Calculated properties

- Mn₂Ge₃O₈ (C2/m, No. 12), double counting: following, kelvin: 600: PBEsol+DMFT at 600 K minimum of the magnetic-ion character at the VBM and at the CBM (DMFT, 0 if gapless or if the gap is set by a wide band) 0.0 %
- Y₂NiPt (Amm2, No. 38): r²SCAN elastic shear modulus 26 GPa, E-modulus 72 GPa